Computed values

Q: What does revPBE0 give for Nb3KRb2O9 (No. 156) (pressurized to 12 GPa)?
A: The calculated VBM–CBM gap is 4.22 eV.

Q: What does r2SCAN meta-GGA give for In2VTi (No. 123)?
A: The partial DOS of Ti 3d states at E_F per eV and Ti atom is 1.00, the partial DOS of V 3d states at E_F per eV and V atom is 0.94, the partial DOS of In 5s states at E_F per eV and In atom is 0.012 and the partial DOS of In 5p states at E_F per eV and In atom is 0.17.